First-principles data

NaLiSrMgF6 (P21) / r2SCAN meta-GGA / cell volume 236.2 Å³ / number of atoms in the cell 20
CaTaNb₂O₈ (Cmmm, No. 65) / r2SCAN meta-GGA / cell volume (Z = 2) 297.6 Å³ / volume per atom 12.40 Å³